Computed values

Formula & Space group & Functional & Result \\
\hline
Mn$_{2}$Ga$_{2}$Se$_{5}$ & P$\bar{3}$m1, No. 164 & r²SCAN+rVV10 & barrier to sliding 1.47 meV/Å²; barrier to sliding, at the harder gap if there are two 1.47 meV/Å² \\
Sb$_{2}$AsS$_{2}$ & C2/m, No. 12 & r²SCAN+D4 & barrier to sliding 6.13 meV/Å² \\
Sb(SeO$_{3}$)F$_{3}$ & P$\bar{1}$, No. 2 & vdW-DF-cx & barrier to sliding 1.43 meV/Å²; barrier to sliding, at the harder gap if there are two 1.71 meV/Å² \\
Zr$_{2}$PSe$_{2}$ & R$\bar{3}$m, No. 166 & vdW-DF-cx & barrier to sliding 3.65 meV/Å²; barrier to sliding, at the harder gap if there are two 3.65 meV/Å² \\
InSiS3 & P-31m & r²SCAN+rVV10 & barrier to sliding 1.21 meV/Å² \\
InSbSe$_{3}$ & P321, No. 150 & r²SCAN+rVV10 & barrier to sliding 0.54 meV/Å²; barrier to sliding, at the harder gap if there are two 0.73 meV/Å² \\
KZr$_{2}$Te$_{4}$ & R$\bar{3}$m, No. 166 & r²SCAN+rVV10 & barrier to sliding 3.20 meV/Å²; barrier to sliding, at the harder gap if there are two 3.20 meV/Å² \\